In2AlN3 in P-3m1; PET-OMAD-S (machine-learned potential); lowest q = 0 optical phonon frequency ν_opt (minus sign if imaginary): 114.0 1/cm
ZnPr in No. 221; DFT (r2SCAN); density: 6.77 g cm⁻³; E_hull (compound itself excluded from the hull): -20 meV per atom; DOS(E_F): 1.01 per eV per atom
Rb2PdF4 in P4/mmm; DFT (r2SCAN); cell volume per atom: 20.9 Å^3/atom
CdCs2P2O7 in No. 62; hybrid DFT (HSE06); cell volume per atom: 19.3 Å^3/atom
ScGaAlN3 in P3m1; MACE-MPA-0 (machine-learned potential); cell volume per atom: 9.9 Å^3/atom
Ga2W9Si16 in No. 1, dopants on mutually distant sites; PET-MAD-S 1.6 (machine-learned potential); defect–defect interaction energy (negative if attractive): 0.088 eV
ReTeS in No. 216; TASK; calculated difference between the minimum direct gap and the fundamental gap with the TASK functional: 0.46 eV
GaSb–AlSb alloy (40% AlSb) doped with Be to 10^19.1 cm⁻³, grown at 700 °C, anion share 1 and a hydrogen partial pressure of 10^−3 bar, with a post-growth anneal at 350 °C; our DFT code (r2SCAN); decimal logarithm of the hole number density per cubic centimetre: 19.10; acceptor transition level relative to the VBM: 0.0177 eV; solid solubility as log10(atoms/cm³): 20.50; supersaturation Δμ: -0.643 eV
Sc2MgO4 in No. 227; DFT (r2SCAN); electronic part of the relative permittivity (ε_el): 3.71; minimum optical phonon frequency at q = 0: 132 1/cm; max. Gamma-point phonon frequency (incl. LO/TO splitting): 700 1/cm
MoRu3 in P-6m2; DFT (PBEsol); lattice parameter a: 2.714 angstrom; unit-cell edge length c: 8.667 angstrom; density: 11.99 g cm⁻³; mean distance to the closest neighbouring atom: 2.654 angstrom
K2TeBr2Cl4 in No. 87; r2SCAN+rVV10; maximum Brillouin figure of merit n⁷p²/(ρv): 867.8 10⁻⁹ m² s/kg; pressure dependence of the mean index of refraction d⟨n⟩/dP: 56.89 10⁻³ per GPa; highest photoelastic stress coefficient: 34.38 per TPa; max. AOFM for longitudinal acoustic waves: 77.4 10⁻¹⁵ s³/kg
TiZr2HfO8 in No. 21, uniaxially strained by -1.6% along [001]; DFT (PBEsol); lowest q = 0 optical phonon frequency ν_opt (minus sign if imaginary): 86.76 1/cm
CdSr2SbP in No. 36; r2SCAN+rVV10; magnetization M: 0.00 Bohr magnetons per atom
TaGeSi in I4mm; DFT (PBEsol); bulk resistivity at room temperature: 10.0 uOhm cm; vs experiment: TaGeSi (P6222): resistivity 60 μΩ cm (298 K)
Th2InN2 in No. 139; DFT (PBE); cell volume per atom: 23.2 Å^3/atom
TiGeTe in No. 129; DFT (r2SCAN); density: 6.32 g cm⁻³; E_hull (compound itself excluded from the hull): 14 meV per atom; E_coh: 4.23 eV atom⁻¹; DOS(E_F): 0.30 per eV per atom
NiCsO2 in No. 15; DFT (r2SCAN); formation energy from the elements: -1.31 eV atom⁻¹
Ge2TeSe in No. 26, ultrathin sheet, 2 monolayers; rev-vdW-DF2 (remark: doubtful: the cells may differ in a second way, such as a distortion that only some of them made, so their differences needn't come from the stated change); energy of cleavage: 0.44 J m-2
760 °C-grown MoTe2 + 20% MoSe2 alloy (anion share 0.8, Ti dopant at 10^18.98 atoms/cm³); VASP (PBEsol with hybrid band edges); solid solubility as log10(atoms/cm³): 19.13; supersaturation Δμ: -0.0582 eV
YScGe in P4/nmm; DFT (r2SCAN); maximum local moment m_max: 0.12 μ_B; μ_0M: 0.06 T; magnitude of the spin polarization at the Fermi level: 33 %; min(E_non-FM) − E_FM: 5 meV per magnetic atom
Os2BaP2 in No. 139; DFT (r2SCAN); magnetization M: 0.00 Bohr magnetons per atom
CoRa3O5 in No. 186; r2SCAN+U; density: 7.84 g cm⁻³; E_hull (compound itself excluded from the hull): 91 meV per atom
CuUSb2 in No. 11; DFT (r2SCAN); cell volume per atom: 23.4 Å^3/atom
WBiK5O4 in No. 166; DFT (r2SCAN); formation energy from the elements: -1.68 eV atom⁻¹
SbAsO3 in No. 14; hybrid DFT (HSE06); calculated minimum direct band gap: 4.71 eV
L12 ScAl3 in Pm-3m, at 2.5 GPa; DFT (PBEsol); lowest q = 0 optical phonon frequency ν_opt (minus sign if imaginary): 251.6 1/cm; e-ph coupling constant: 0.182; electron mean free path at 300 K: 24.16 nm
VFeCuO5 in No. 15; DFT (r2SCAN); calculated minimum direct band gap: 0.97 eV
Cd2SiGeAs4 in I-4, neutral Ge vacancy, 32-atom cell, from the pure elements; DFT (LDA) (remark: doubtful: it includes the strain energy of another functional's geometry); formation energy E_f: 3.39 eV
InBi2SbTe6 in No. 8; DFT (LDA); calculated bandgap: 0.00 eV
Be2SrK2F8 in No. 166; DFT (r2SCAN); cell volume per atom: 13.1 Å^3/atom
alpha-MgH2 in No. 136; DFT (PBEsol); G_H: 32.61 GPa; E_Hill: 80.83 GPa; elastic tensor component C11: 68.54 GPa; elastic tensor component C12: 41.27 GPa; elastic tensor component C13: 31.22 GPa
ZrNaCl4 in No. 2; HSE06+D3; calculated minimum direct band gap: 1.49 eV; density: 2.96 g cm⁻³; E_hull (compound itself excluded from the hull): 47 meV per atom